| Formula | Symmetry | Theory | Unscreened plasma energy of free electrons [eV] | Least unscreened plasma energy over polarisations [eV] | Lowest plasmon [eV] | Sunlight absorbed by an opaque piece [%] | Daylight through a 10 nm film [%] | Width of hyperbolic range [eV] |
|---|---|---|---|---|---|---|---|---|
| BaMg2NiGa | P4/mmm, no. 123 | r2SCAN | 2.59 | 2.49 | 10.80 | 51 | 19 | 0.00 |